Calculated properties

When the amorphous Mg0.6Zr0.4O1.4/Ga2AsP insulator-semiconductor interface is calculated with r2SCAN with hybrid band edges (remark: a learned potential made the glass; this method failed its lab check), the electron barrier is 1.433 eV and the hole barrier is 2.771 eV.
When Hf6FeGa2(10-10) surface (P-62m, No. 189) (outermost layer Hf, subsurface Ga) is calculated with r2SCAN, the outer atoms move out from slab middle (Hf) is -0.25 Å.
When YSn (Cmcm, No. 63) is calculated with r2SCAN, the density is 6.259 g/cm³, the mean distance to the nearest neighbour is 3.063 Å, the lattice constant a is 4.500 Å, the lattice constant b is 11.42 Å, the lattice constant c is 4.286 Å and the mean distance from the Sn site to its 2 nearest neighbours is 3.018 Å.
When Ir2P (Fm-3m) is calculated with r2SCAN, the mean phonon frequency (Ir) is 139 cm-1 and the mean phonon frequency (P) is 336 cm-1.
When S on N's site in amorphous AlN (mean over sites) is calculated with HSE06 (remark: this method failed its lab check in oxides; a learned potential made the glass; the carrier often lies away from the defect), the transition level above valence band (+1/-1) is 2.91 eV and the transition level below conduction band (+1/-1) is 0.60 eV.
We ran r2SCAN on CaAl2Si2 (P-3m1, No. 164) and found that its vibrational free energy (50 K) is 46 meV/atom, its vibrational free energy (100 K) is 44 meV/atom, its vibrational free energy (200 K) is 33 meV/atom, its vibrational free energy (298 K) is 12 meV/atom, its vibrational free energy (600 K) is -92 meV/atom and its vibrational free energy (1000 K) is -288 meV/atom.
We ran r2SCAN on Ni2B on an AlGaN2(10-10) substrate and found that its interface energy is 1.74 J/m².
We ran AM05, Reuss's bound, as under hydrostatic pressure on rhombohedral Sb and found that its bulk modulus is 38 GPa. Experimentally, it has a bulk modulus of 38 GPa (adiabatic, ultrasonics).
We ran r2SCAN + spin-orbit coupling on electrons as charge carriers in cubic double perovskite Ba2YBiO6 and found that its Seebeck coefficient at 300 K (doping 1e+18 per cm³) is -512 μV/K, its Seebeck coefficient at 300 K (doping 1e+19 per cm³) is -317 μV/K, its Seebeck coefficient at 300 K (doping 1e+20 per cm³) is -142 μV/K and its Seebeck coefficient at 300 K (doping 1e+21 per cm³) is -39 μV/K.
We ran r2SCAN+rVV10 on Zr14NbAg2Hg2Sn (P42/m, No. 84) and found that its formation energy is -0.17 eV per atom.
When Mg5TiAl2 (C222, No. 21) is calculated with PBEsol, the energy of mixing from Ti3Al and Mg3Al in the I4/mmm structure is 72.59 meV/atom, the Poisson's ratio (Hill average) is 0.319, the longitudinal speed of sound in a polycrystal is 5.927 km/s, the transverse speed of sound in a polycrystal is 3.057 km/s and the elastic Debye temperature is 378.6 K.
When Ni2CuAl (I4/mmm) is calculated with r2SCAN, the states at the Fermi level is 0.29 per eV per atom.
We ran r2SCAN on Y3Pt4In4 (Immm) and found that its reflectance (450 nm) is 51 %, its reflectance (550 nm) is 49 %, its reflectance (633 nm) is 54 % and its reflectance (650 nm) is 56 %.
When Zn3Al (C2/m, No. 12) is calculated with r2SCAN, the elastic constant (C44) is 17.9 GPa, the elastic constant (C55) is 31.9 GPa, the elastic constant (C66) is 48.1 GPa, the elastic constant (C15) is -15.9 GPa, the elastic constant (C25) is -16.7 GPa and the elastic constant (C35) is 23.9 GPa.
We ran PET-OMat-S (machine-learned potential) on Pb4CdS3Se2 (I4/mmm, No. 139) (+1.2% uniaxial strain along [001]) and found that its energy relative to the unstrained cell is 0.913 meV/atom and its uniaxial stress, positive in tension is 0.859 GPa.
When Au3Zn7 (C2/m) is calculated with r2SCAN, the absorption of a small sphere in water (400 to 700 nm) is 11 μm²/μm³ and the absorption of a small sphere in water (700 to 1350 nm) is 1.8 μm²/μm³.
We ran r2SCAN+rVV10 on PdRhTe4 (P2/m, No. 10) and found that its colour CIELAB (L*) is 84, its colour CIELAB (a*) is -1, its colour CIELAB (b*) is 1 and its colour CIELAB (C*) is 2.
We ran r2SCAN on Ti6In2N (P4/mmm, No. 123) and found that its log moment slope with log volume is 3.07 and its hydrostatic bulk modulus is 118 GPa.
When Sr9Ca17CdO27 (R3m, No. 160) is calculated with r2SCAN, the volume is 14.8 Å³ per atom.
We ran r2SCAN on KSbO2 (C2/c, No. 15) and found that its mean electron effective mass is 0.65 electron masses.
When electrons as charge carriers in SrCaSi (Pnma, No. 62) is calculated with r2SCAN + spin-orbit coupling (remark: The undoped crystal's own electrons and holes change the coefficient by 10 μV/K or more up to 10¹⁹ per cm³ at 900 K, and the second set's often at heavier doping and lower temperature too. Those values hang on the gap, and on giving electrons and holes the same relaxation time. r2SCAN usually makes a gap too narrow), the Seebeck coefficient at 900 K (doping 1e+18 per cm³) is -323 μV/K, the Seebeck coefficient at 900 K (doping 1e+19 per cm³) is -335 μV/K, the Seebeck coefficient at 900 K (doping 1e+20 per cm³) is -182 μV/K and the Seebeck coefficient at 900 K (doping 1e+21 per cm³) is -105 μV/K.
When Li8CuN3 (C2/m) is calculated with r2SCAN, the electrons per atom (filled shells, Cu 3d) is 9.5, the band centre from the valence band top (filled shells, Cu 3d) is -2.53 eV, the electrons per atom (filled shells, N 2p) is 4.9 and the band centre from the valence band top (filled shells, N 2p) is -2.01 eV.
When In0.25Ga0.75P/GaP, coherently strained to (001)-oriented GaP is calculated with HSE06 + spin-orbit coupling, the electron barrier from the first layer into the second is 0.066 eV, the hole barrier from the first layer into the second is 0.130 eV, the calculated first layer's gap is 2.022 eV and the calculated second layer's gap is 2.218 eV.
When Ti5WPd4 (P4/mmm, No. 123) is calculated with r2SCAN, the Curie temperature is 164 K, the mean field temperature is 310 K, the Curie Weiss temperature is 266 K and the magnon bandwidth is 371 meV.